First-principles data

Q: What does r2SCAN give for Ru-99 Mossbauer data on cubic double perovskite Ba2GdRuO6?
A: The isomer shift against Ru metal (Ru) is 0.09 mm/s, the quadrupole coupling (Ru) is 0.00 mm/s, the field gradient Vzz (Ru) is 0.055 ×10²¹ V/m² and the field gradient's asymmetry (Ru) is 0.00.

Q: What does r2SCAN give for La2PdAl4Ge2 (I4/mmm, No. 139)?
A: The field gradient Vzz (La) is 5.17 ×10²¹ V/m², the field gradient's asymmetry (La) is 0.00, the quadrupole coupling size (La) is 25.7 MHz, the highest NQR line (La) is 5.52 MHz, the field gradient Vzz (Pd) is 1.07 ×10²¹ V/m² and the field gradient's asymmetry (Pd) is 0.00.

Q: What does optB86b-vdW give for NbWCr2 (Fm-3m, No. 225)?
A: The calculated band gap is 0.0 eV.

Task: estimate the r2SCAN result for Fe5Ni3(221) surface (Cmmm, No. 65) (top layer FeNi, then Fe3Ni).
Answer: moment within spheres of topmost atoms (Ni) 0.87 μB and moment within spheres of topmost atoms (Fe) 3.10 μB

Task: estimate the r2SCAN+rVV10 result for SrBi2S4 (Pnma, No. 62).
Answer: bulk over shear modulus 2.17, longitudinal sound speed 3.63 km/s, transverse sound speed 1.94 km/s, mean sound speed 2.17 km/s, Debye temperature 219 K and minimum lattice thermal conductivity 0.48 W/(m K)

Task: estimate the r2SCAN with HSE06 band edges result for In on Si's site in SiB3 (Imma) (site 8h at 0 0.15 0.0, in the growth that favours it most).
Answer: formation energy with Fermi level in mid gap 1.92 eV

Q: What does HSE06 give for Sc3InO6 (Pcca, No. 54)?
A: The calculated band gap is 4.9 eV.

Q: What does r2SCAN give for RhPdP (Pnma, No. 62)?
A: The absorption of a small sphere in water (400 to 700 nm) is 13 μm²/μm³ and the absorption of a small sphere in water (700 to 1350 nm) is 4.5 μm²/μm³.

Q: What does PBEsol+DMFT give for Ta2MoFe (Fm-3m)?
A: The largest lasting moment of a d shell in the paramagnet is 0.244 μB, the largest instantaneous moment of a d shell is 1.755 μB and the mass enhancement of the quasiparticles is 1.256.

Q: What does r2SCAN+rVV10 give for glassy Mg17.6Hf12.2Zr9.4O60.8 (remark: a learned potential made the glass)?
A: The density is 6.09 g/cm³.

Task: estimate the r2SCAN result for ZrSb2O7 (C2/c, No. 15).
Answer: net moment 0.0 μB per atom

Q: What does HSE06 with spin–orbit coupling give for electrons in the conduction band of CuAu-ordered GaAs0.5P0.5 (P-4m2, No. 115)?
A: The highest power factor over relaxation time (300 K) is 19 ×10¹⁰ W/(m K² s), the highest power factor over relaxation time (600 K) is 66 ×10¹⁰ W/(m K² s) and the highest power factor over relaxation time (900 K) is 130 ×10¹⁰ W/(m K² s).

Q: What does r2SCAN+rVV10 with HSE06 band edges give for an iodine vacancy (V(I)) in Rb2K2OI2 (I4/mmm, No. 139) (defect formation energy minimized over growth conditions)?
A: The formation energy with Fermi level at valence band top (charge +1) is -0.72 eV, the formation energy with Fermi level at valence band top (charge 0) is 0.37 eV and the formation energy with Fermi level at valence band top (charge -1) is 2.72 eV.

Q: What does r2SCAN give for a dilute Sn impurity in Zr5Sb3S (P6_3/mcm, No. 193) (remark: it replaces Sb; with a chemical potential of -0.97 eV for the replaced atom)?
A: The heat of solution from its element is -0.76 eV.

Q: What does PBEsol give for a chlorine-on-sulfur substitution (Cl(S)) (site 7 of 9) in Hf3Zr2S9Se (P3m1, No. 156) (1-in-27 replacement) (remark: doubtful: it includes the strain energy of another functional's geometry)?
A: The substitution energy is 0.0 eV.

Task: estimate the LDA result for SrHfO3 (Cmcm, No. 63) (remark: doubtful: it includes the strain energy of another functional's geometry).
Answer: energy of formation -3.6 eV per atom
Measurements on SrHfO3 (Pnma) find a formation enthalpy of -426.26 kcal/mol (298 K).

Task: estimate the r2SCAN result for Pd2B2O5(100) surface (Pmma, No. 51).
Answer: surface ionization energy 6.3 eV

Task: estimate the r2SCAN+rVV10 result for Be(H2PO2)2 (P41212).
Answer: electron mass (in the ab plane) 3.3 m_e and electron mass (along c) 5.0 m_e

Q: What does r2SCAN give for Zr4IrAl (I422, No. 97)?
A: The energy of formation is -0.5 eV per atom.

Task: estimate the r2SCAN result for LiAu2 (Cmcm, No. 63).
Answer: nearest neighbours (Li–Au) 2.74 Å and nearest neighbours (Au–Au) 2.77 Å

Task: estimate the r2SCAN result for ordered Mg0.125Zn0.875O (P3m1, No. 156).
Answer: hole mass (in the ab plane) 1.8 m_e and hole mass (along c) 3.0 m_e

Q: What does r2SCAN+rVV10 and r2SCAN give for NbOBr3 (P-42_1m, No. 113)?
A: The largest shear thickness coupling k2 is 0.0 %, the largest clamped film e31f is 0.02 C/m² and the largest harvesting figure is 0.01 GPa.

Q: What does PBEsol give for InGaMo2O8 (P-3m1)?
A: The energy of formation is -1.8 eV per atom.

Task: estimate the r2SCAN+rVV10 result for Ca3EuSb2O (I4mm).
Answer: site moments (Eu) 6.83 μB